Simulation summary

Q: What does DFT-HSE06 give for YbGeF7 (P21)?
A: The calculated band gap is 6.27 eV.

Q: What does DFT-r2SCAN give for Mn2TiSi (I4/mmm)?
A: The magnetic moment is 0.50 μB per atom.

Q: What does DFT-r2SCAN give for BaCu(PO4)F (P212121)?
A: The energy above hull is 0.0 meV/atom, the cohesive energy is 5.27 eV/atom and the density is 5.02 g/cm³.

Q: What does DFT-r2SCAN give for YRhNpO6 (P-31c)?
A: The energy above hull is 18 meV/atom, the cohesive energy is 6.17 eV/atom, the density is 7.29 g/cm³ and the formation energy with spin-orbit coupling is -2.758 eV/atom.